Calculated properties

| formula | symmetry | theory | result |
|---|---|---|---|
| Cu2AgPS4 | Pmn21 | DFT (r2SCAN) | magnetic moment 0.00 μB per formula unit |
| Be3Cu | P3m1 | DFT (PBE) | total magnetic moment per formula unit 0.00 μB |